Within r²SCAN, BaSiTe3 (P-1) is found to have a lattice constant a of 5.793 Å, a lattice constant b of 8.086 Å, a lattice constant c of 8.221 Å, a density of 4.844 g/cm³, a mean distance to the nearest neighbour of 2.708 Å and a shortest distance between two atoms of 2.476 Å. Within BEEF-vdW, Al₂Fe₃O₁₂Si₃ garnet is found to have a lattice constant a of 11.675 Å. Measurements on Al2Fe3O12Si3 (Ia-3d) find a = 11.526 Å (almandine). BSi2P (I-42d) was studied in r²SCAN, where its lattice constant a equals 4.962 Å, its lattice constant c equals 9.856 Å, its density equals 2.681 g/cm³ and its mean distance to the nearest neighbour equals 2.083 Å. Within SCAN, sulvanite Cu3VS4 (P-43m) is found to have a lattice constant a of 5.356 Å. Experiment gives Cu3VS4 (P-43m) a = 5.37 Å.